Si4C3 (space group R-3m) by SevenNet-0 (machine-learned potential) => unit cell volume (hexagonal axes, 21 atoms) 245.8 Å³
Ba5Se2I6 (space group C2/m) by rev-vdW-DF2 => unit-cell volume (26 atoms) 1183 Å³, volume per atom 45.50 Å³